DFT-HSE06 run on Mg₂SnGeP₄ (I4̄, #82), V(Mg) defect, site 2a at 0 0 0 finished: transition level above valence band (+4/+2) = 0.02 eV, transition level below conduction band (+4/+2) = 2.25 eV, transition level above valence band (+2/+1) = 0.75 eV, transition level below conduction band (+2/+1) = 1.52 eV, transition level above valence band (-1/-2) = 0.94 eV, transition level below conduction band (-1/-2) = 1.33 eV
r²SCAN+rVV10 with HSE06 band edges run on Er2MgSe4 (Fd-3m), Mg vacancy (remark: 4f levels left out) finished: transition level above valence band (-1/-2) = 0.56 eV, transition level below conduction band (-1/-2) = 1.62 eV
DD-RSH-CAM run on zirconium oxide (ZrO₂) (P4₂/nmc, #137), Oᵢ defect finished: transition level above valence band (+2/0) = 2.25 eV, transition level below conduction band (+2/0) = 4.40 eV, transition level above valence band (0/-2) = 3.16 eV, transition level below conduction band (0/-2) = 3.50 eV
DD-RSH-CAM run on zinc tungsten nitride (Zn₃WN₄) (Pmn2₁, #31), Mn(Zn) defect, site 4b at 0.25 0.33 0.5 finished: transition level above valence band (+1/0) = 0.46 eV, transition level below conduction band (+1/0) = 3.75 eV
DFT-HSE06 run on Sr₂AlGeP (P2₁/m, #11), P(Ge) defect finished: transition level above valence band (+1/0) = 0.67 eV, transition level below conduction band (+1/0) = 0.02 eV
DD-RSH-CAM run on WOBr4 (I4), N on O's site (remark: further charges may be stable) finished: transition level above valence band (0/-1) = 1.11 eV, transition level below conduction band (0/-1) = 1.17 eV
DD-RSH-CAM run on Bi2O2(TeO3) (Aem2), O vacancy, site 4a at 0 0 0.27 (remark: further charges may be stable) finished: transition level above valence band (+2/0) = 2.93 eV, transition level below conduction band (+2/0) = 0.85 eV
DFT-HSE06 run on SbAs₃Se₆ (P2₁/m, #11), Te(Sb) defect finished: transition level above valence band (+1/-1) = 0.44 eV, transition level below conduction band (+1/-1) = 0.50 eV
DFT-HSE06 run on silver indium gallium telluride (Ag₂InGaTe₄) (I4̄, #82), Hᵢ defect finished: transition level above valence band (+1/-1) = 0.76 eV, transition level below conduction band (+1/-1) = 0.37 eV
DFT-HSE06 run on HfSiO₄ (I4₁/amd, #141), Oᵢ defect (remark: further charges may be stable) finished: transition level above valence band (+1/0) = 1.02 eV, transition level below conduction band (+1/0) = 6.21 eV, transition level above valence band (0/-2) = 3.22 eV, transition level below conduction band (0/-2) = 4.02 eV
DFT-HSE06 run on calcium gallium nitride (Ca₆GaN₅) (P6₃/mcm, #193), Hᵢ defect finished: transition level above valence band (+1/0) = 1.60 eV, transition level below conduction band (+1/0) = 0.03 eV
DD-RSH-CAM run on V₂O₃(SeO₃)₂ (P2₁/c, #14), C(O) defect, site 4e at 0.06 0.54 0.84 (remark: further charges may be stable) finished: transition level above valence band (+4/+1) = 2.11 eV, transition level below conduction band (+4/+1) = 2.55 eV
DFT-HSE06 run on Rb2(OH)Br (P21/m), Br on O's site finished: transition level above valence band (+1/0) = 3.51 eV, transition level below conduction band (+1/0) = 1.54 eV, transition level above valence band (0/-1) = 3.68 eV, transition level below conduction band (0/-1) = 1.37 eV
r²SCAN with HSE06 band edges run on Bi₂Si₃O₉ (P6₃/m, #176), Pb(Bi) defect finished: transition level above valence band (0/-1) = 1.39 eV, transition level below conduction band (0/-1) = 3.70 eV
DFT-HSE06 run on cuprite Cu₂O, Zn(Cu)-Zn(Cu) pair finished: transition level above valence band (+2/+1) = 0.74 eV, transition level below conduction band (+2/+1) = 1.29 eV, transition level above valence band (+1/0) = 0.78 eV, transition level below conduction band (+1/0) = 1.25 eV
DFT-HSE06 run on Cu2SiS3 (Cmc21), P on Si's site (remark: further charges may be stable) finished: transition level above valence band (+1/-1) = 0.69 eV, transition level below conduction band (+1/-1) = 1.77 eV
DFT-HSE06 run on barium zinc tin sulfide (BaZnSnS₄) (Fdd2, #43), V(Ba) defect, site 8a at 0 0 0.5 finished: transition level above valence band (0/-2) = 1.22 eV, transition level below conduction band (0/-2) = 2.19 eV
r²SCAN with HSE06 band edges run on BaSr2O3 (Immm), La on Ba's site (remark: further charges may be stable) finished: transition level above valence band (+1/0) = 3.92 eV, transition level below conduction band (+1/0) = 0.01 eV
r²SCAN+rVV10 with HSE06 band edges run on RbSbS2 (P-1), S vacancy, site 2i at 0.33 0.98 0.37 (remark: further charges may be stable) finished: transition level above valence band (+2/+1) = 0.86 eV, transition level below conduction band (+2/+1) = 1.83 eV, transition level above valence band (+1/0) = 1.01 eV, transition level below conduction band (+1/0) = 1.68 eV
DFT-HSE06 run on ordered Ga₀.₂Al₀.₈P (Imm2, #44), Hᵢ defect finished: transition level above valence band (+1/-1) = 1.30 eV, transition level below conduction band (+1/-1) = 0.97 eV
r²SCAN+rVV10 with HSE06 band edges run on Mg3CdTe4 (P-43m), Cd on Te's site finished: transition level above valence band (+2/+1) = 1.44 eV, transition level below conduction band (+2/+1) = 1.31 eV, transition level above valence band (+1/0) = 1.49 eV, transition level below conduction band (+1/0) = 1.27 eV, transition level above valence band (0/-1) = 2.34 eV, transition level below conduction band (0/-1) = 0.42 eV
r²SCAN with HSE06 band edges run on SiC (P3m1), Si vacancy, site 1b at 1/3 2/3 0.2 finished: transition level above valence band (+2/+1) = 1.37 eV, transition level below conduction band (+2/+1) = 1.26 eV, transition level above valence band (-1/-2) = 2.52 eV, transition level below conduction band (-1/-2) = 0.11 eV
r²SCAN+rVV10 with HSE06 band edges run on Ge₃SeS₂ (P2₁/m, #11), N(Se) defect finished: transition level above valence band (0/-1) = 0.02 eV, transition level below conduction band (0/-1) = 0.88 eV
DD-RSH-CAM run on matlockite-type SrClF, Tb(Sr) defect (remark: further charges may be stable; 4f levels left out) finished: transition level above valence band (+1/0) = 7.96 eV, transition level below conduction band (+1/0) = 1.46 eV, transition level above valence band (0/-1) = 9.35 eV
DD-RSH-CAM run on magnesium zinc telluride (MgZn₂Te₃) (Cc, #9), Zn(Te) defect, site 4a at 0.37 0.24 0.63 finished: transition level above valence band (+2/+1) = 1.29 eV, transition level below conduction band (+2/+1) = 1.83 eV, transition level above valence band (+1/0) = 1.33 eV, transition level below conduction band (+1/0) = 1.79 eV, transition level above valence band (0/-1) = 2.05 eV, transition level below conduction band (0/-1) = 1.08 eV
r²SCAN with HSE06 band edges run on X2-Y₂SiO₅ (C2/c, #15), Oᵢ defect (remark: further charges may be stable) finished: transition level above valence band (+2/+1) = 0.97 eV, transition level below conduction band (+2/+1) = 5.54 eV, transition level above valence band (+1/0) = 1.09 eV, transition level below conduction band (+1/0) = 5.42 eV, transition level above valence band (0/-2) = 2.95 eV, transition level below conduction band (0/-2) = 3.56 eV
r²SCAN with HSE06 band edges run on Cd₂SnGeP₄ (I4̄, #82), Hᵢ defect (remark: further charges may be stable) finished: transition level above valence band (+1/-1) = 1.31 eV, transition level below conduction band (+1/-1) = 0.09 eV
r²SCAN+rVV10 with HSE06 band edges run on ordered Mg₀.₅Cd₀.₅Se (P3m1, #156), Cd(Se) defect, site 1a at 0 0 0.63 finished: transition level above valence band (+2/+1) = 1.56 eV, transition level below conduction band (+2/+1) = 0.80 eV, transition level above valence band (+1/0) = 1.72 eV, transition level below conduction band (+1/0) = 0.64 eV
DFT-r2SCAN run on bixbyite In₂O₃ (Ia3̄, #206), V(O) defect (remark: at or just beyond a band edge in HSE06) finished: transition level above valence band (+1/0) = 1.88 eV
DD-RSH-CAM run on α-HfMo₂O₈, V(O) defect, site 12i at 0.16 0.5 0.13 (remark: further charges may be stable) finished: transition level above valence band (+2/+1) = 4.51 eV, transition level below conduction band (+2/+1) = 1.73 eV, transition level above valence band (+1/0) = 5.71 eV, transition level below conduction band (+1/0) = 0.53 eV
DFT-HSE06 run on non-crystalline Al–O (40 at.% Al and 60 at.% O), P(Al) defect, mean over sites (remark: this method failed its lab check; a learned potential made the glass) finished: transition level above valence band (+2/+1) = 4.05 eV, transition level below conduction band (+2/+1) = 1.42 eV, transition level above valence band (+1/0) = 2.28 eV, transition level below conduction band (+1/0) = 3.19 eV, transition level above valence band (0/-1) = 5.30 eV, transition level below conduction band (0/-1) = 0.16 eV
DFT-HSE06 run on β-TeO₂, Nd(Te) defect (remark: 4f levels left out) finished: transition level above valence band (+1/-1) = 0.99 eV, transition level below conduction band (+1/-1) = 2.30 eV